hexagonal Ti2V intermetallic (space group P63/mmc)
functional: DFT-PBEsol
cell volume (6 atoms): 92.10 Å³

monoclinic ruthenium cobalt nickel silicide (RuCo2NiSi8) (space group P2/m)
functional: GFN1-xTB (tight binding)
cell volume (Z = 1): 174.7 Å³
volume per atom: 14.56 Å³

RuCo3Ni (space group Imm2)
functional: MACE-MPA-0 (machine-learned potential)
cell volume (Z = 2): 116.7 Å³

Ti3CoIr2Al6 (space group Cmmm)
functional: DFT-PBEsol
remark: doubtful: it relaxed to a cell whose proportions differ from the given one's by over 8%
cell volume (24 atoms): 344.1 Å³

tetragonal Ta2Co intermetallic (space group I4/mcm)
functional: PET-OMAD-S (machine-learned potential)
cell volume: 180.7 Å³
number of atoms in the cell: 12
volume per atom: 15.06 Å³

hexagonal zirconium palladium selenide (Zr6PdSe2) (space group P-62m)
functional: PET-OMat-S (machine-learned potential)
cell volume: 182.5 Å³
number of formula units Z: 1

orthorhombic Rb3PdC2F (space group Amm2)
functional: r2SCAN+rVV10
cell volume (Z = 2): 362.2 Å³

tetragonal barium aluminum oxide (Ba3Al2O6) (space group I4/mmm)
functional: DFT-PBEsol
cell volume: 322.9 Å³
number of formula units Z: 2

orthorhombic barium cadmium copper oxide (BaCdCu2O4) (space group Cmmm)
functional: HISS
cell volume (16 atoms): 254.1 Å³

rhombohedral AuGa2O4H (space group R-3m)
functional: DFT (r2SCAN)
cell volume (hexagonal axes, 24 atoms): 246.0 Å³
volume per atom: 10.25 Å³

rhombohedral Sc2Fe3Rh intermetallic (space group R-3m)
functional: DFT (r2SCAN)
cell volume (hexagonal axes, 18 atoms): 275.0 Å³
volume per atom: 15.28 Å³

trigonal Ba2TeF2 (space group P-3m1)
functional: r2SCAN+rVV10
cell volume: 142.6 Å³
number of formula units Z: 1
volume per atom: 28.51 Å³

triclinic aluminum gallium sulfide (Al3GaS6) (space group P1)
functional: PET-OMat-S+D3(BJ) (machine-learned potential)
cell volume: 210.2 Å³
number of atoms in the cell: 10

Sn3C (space group Imm2)
functional: DFT (LDA)
cell volume: 390.5 Å³
number of formula units Z: 4

tetragonal CsRbH2Br4 (space group I422)
functional: hybrid DFT (HSE06)
cell volume: 546.1 Å³
number of atoms in the cell: 16

triclinic Al4Se5S (space group P1)
functional: hybrid DFT (HSE06)
cell volume (10 atoms): 247.7 Å³
volume per atom: 24.77 Å³